Simulation summary

trigonal Hf2N2S (P-3m1) by r2SCAN + spin-orbit coupling => undoped Seebeck coefficient (a, 600 K) -339 μV/K, undoped Seebeck coefficient (a, 900 K) -276 μV/K, undoped Seebeck coefficient (c, 600 K) 439 μV/K, undoped Seebeck coefficient (c, 900 K) 290 μV/K
IrSbSe (Pca21) by r2SCAN + spin-orbit coupling (remark: The undoped crystal's own electrons and holes change the coefficient by 10 μV/K or more up to 10¹⁸ per cm³ at 900 K, and the second set's often at heavier doping and lower temperature too. Those values hang on the gap, and on giving electrons and holes the same relaxation time. r2SCAN usually makes a gap too narrow. HSE06 gives these bands a gap of 1.55 eV) => undoped Seebeck coefficient (600 K) -106 μV/K, undoped Seebeck coefficient (900 K) -155 μV/K
orthorhombic Ba3SrGe2 (barium strontium germanide) (Ibam) by r2SCAN + spin-orbit coupling (remark: The undoped crystal's own electrons and holes change the coefficient by 10 μV/K or more up to 10¹⁹ per cm³ at 300 K, up to 10¹⁹ at 600 K and up to 10²⁰ at 900 K, and the second set's often at heavier doping and lower temperature too. Those values, of which some even have their sign reversed, hang on the gap, and on giving electrons and holes the same relaxation time. r2SCAN usually makes a gap too narrow. HSE06 gives these bands a gap of 0.24 eV) => undoped Seebeck coefficient (300 K) -114 μV/K, undoped Seebeck coefficient (600 K) -48 μV/K, undoped Seebeck coefficient (900 K) -17 μV/K
Ca3P4 (Fdd2) by HSE06 + spin-orbit coupling => undoped Seebeck coefficient (b, 900 K) -678 μV/K, undoped Seebeck coefficient (c, 900 K) -384 μV/K